DFT results

## YCu2As2O4Se2 (C2/m)
r2SCAN results
imaginary part of the interband dielectric function at 3 eV: 4.4
imaginary part of the interband dielectric function at 5 eV: 4.8